First-principles data

## SrHfZn₄ [P6/mmm, no. 191]
r2SCAN meta-GGA results
hafnium 5d occupation number per atom: 4.0
occupied Hf 5d band center relative to the Fermi level: -2.05 eV
zinc 3d occupation number per atom: 9.9
occupied Zn 3d band center relative to the Fermi level: -7.37 eV

## Pb2HgUO8 [Pmmm]
HSE06 hybrid DFT results
theoretical minimum direct energy gap: 1.36 eV

## WRhNi₄ [F4̄3m, no. 216]
HSE06 hybrid DFT results
remark: without LO-TO splitting
ω_max(Γ): 452 cm⁻¹

## FeSO3 [R-3]
r2SCAN+U results
conduction-band density-of-states effective mass: 31 m_0
effective DOS Nc (T = 300 K): 4.3e+21 cm⁻³
spacing of the two lowest conduction bands in the spin channel of the CBM: 0.00 eV
hole mass: 32 m_0
mdh*: 20 m_0
valence band effective density of states Nv at 300 K: 2.2e+21 cm⁻³